{"compound": "GaGe2Te", "space_group": "R3m", "system": "temperature: 300, doping: 20", "method": "scattering in proportion to the density of states in r2SCAN", "Seebeck coefficient with 10²⁰ electrons per cm³ at 300 K, with scattering in proportion to the density of states [μV/K]": 21, "Seebeck coefficient with 10²⁰ holes per cm³ at 300 K, with scattering in proportion to the density of states [μV/K]": 26}
{"compound": "purple plague (AuAl2)", "system": "+1.6% (110) biaxial strain", "method": "GGA-PBEsol", "calculated band gap [eV]": 0.00, "expt.": "unstrained AuAl2 (Fm-3m): band gap = 0 eV (a metal, no gap)"}
{"compound": "trigonal S1 Se1 Ti1", "space_group": "P-3m1", "system": "2D sheet, thickness of 2 layers", "method": "PET-MAD-S 1.6 (machine-learned potential)", "remark": "doubtful: it includes the strain energy of another functional's geometry", "cleavage energy [J/m²]": -0.07}
{"compound": "rhombohedral Al1 O3 Y1 (11-20) surface", "space_group": "R-3c", "system": "5.3 Å thin film", "method": "HSE06@PBE", "calculated smallest direct gap [eV]": 5.552}
{"compound": "NaLiWO4", "space_group": "Imma", "method": "r²SCAN", "net magnetic moment [μB per atom]": 0.00}
{"compound": "CaBe2As2", "space_group": "P-3m1", "method": "HSE", "calculated least direct gap [eV]": 2.10}
{"compound": "trigonal Al3 Cu1 Pt1", "space_group": "P3m1", "method": "PET-OMat-S (machine-learned potential)", "shear modulus (Hill average) [GPa]": 64.11, "Young's modulus (Hill average) [GPa]": 163.7, "elastic constant C11 [GPa]": 202.2, "elastic constant C12 [GPa]": 84.79, "elastic constant C13 [GPa]": 64.84, "elastic constant C33 [GPa]": 271.0}
{"compound": "zinc-blende CdTe", "space_group": "F-43m", "method": "the study of doping limits (r2SCAN+rVV10, against HSE06's band edges)", "p-type doping limit above the valence-band top [eV]": -0.26, "n-type doping limit below the conduction-band bottom [eV]": -0.30}
{"compound": "rhombohedral Cr1 La2 Mo1 O6", "space_group": "R-3", "method": "r²SCAN", "largest atomic moment [μB]": 2.27, "magnetisation [T]": 0.00, "lead of parallel spins over the best other order [meV per magnetic atom]": -121}
{"compound": "ilmenite CdTiO3", "space_group": "R-3", "method": "G0W0 with the Bethe-Salpeter equation (from r2SCAN)", "energy of the lowest direct exciton by G0W0 and the Bethe-Salpeter equation [eV]": 4.47, "calculated binding energy of the exciton that the optical gap counts [eV]": 0.49}
{"compound": "monoclinic ordered Zr0.5Ti0.5O2", "space_group": "P2/c", "method": "r²SCAN", "volume [Å³ per atom]": 10.6}
{"compound": "rhombohedral Cd1 Ni3 S2 Sn1", "space_group": "R-3m", "method": "GGA-PBEsol", "formation energy [eV per atom]": -0.45}
{"compound": "hexagonal B1 Mo2 Si3 Zr3", "space_group": "P6_3/mcm", "method": "r²SCAN", "volume [Å³ per atom]": 15.5}
{"compound": "tetragonal K1 Li1 Te1", "space_group": "P4/nmm", "system": "+2% uniaxial deformation along [001]", "method": "mBJ", "calculated smallest direct gap [eV]": 3.939}
{"compound": "L12 TaIr3", "method": "GGA-PBEsol", "formation energy [eV per atom]": -0.69}
{"compound": "Ca2NI", "space_group": "R-3m", "method": "r2SCAN+rVV10", "density [g/cm³]": 4.09, "energy above competing phases [meV/atom]": -106, "cohesive energy [eV/atom]": 4.09}